Task: estimate the r2SCAN+rVV10 result for RuCsBrF$_5$ in #11.
Answer: formation energy -2.13 eV per atom

Q: What does DFT-r2SCAN give for BaTl$_4$S$_3$ in #140?
A: The hole mass in the heaviest direction is 0.46 mₑ, the holes' distance to the next band at their edge is 0.86 eV, the electrons' least distance to the next band, among the states near their edge is 0.56 eV and the holes' least distance to the next band, among the states near their edge is 0.64 eV.

Q: What does PET-OMAD-S (machine-learned potential) give for HgCd$_2$Ca$_3$ in #164?
A: The bulk modulus is 37 GPa.

Q: What does DFT-PBEsol give for Hf$_2$BiLiO$_6$ in #121 (P = 8 GPa)?
A: The mean electron effective mass is 0.44 electron masses.